Computed values

| Formula | Symmetry | Method | Unit cell volume (10 atoms) [Å³] |
|---|---|---|---|
| Bi3AuPt | No. 11 | PET-OMat-S (machine-learned potential) | 270.4 |